[HSE06+BSE] ScLiO2 (space group R-3m): electron–hole binding energy of the lowest direct excitonic state = 0.602 eV, spectral position of the lowest-energy bright exciton = 4.677 eV, refractive index at 589 nm including excitonic effects = 1.977
[HSE06+BSE] LaHBrI (space group R3m) (remark: doubtful): electron–hole binding energy of the lowest direct excitonic state = 0.738 eV, spectral position of the lowest-energy bright exciton = 3.820 eV, refractive index at 589 nm including excitonic effects = 2.298